DFT results

1. FrPaTe3 [Pm-3m]: r²SCAN+rVV10 energy offset between the first and second valence bands 0.00 eV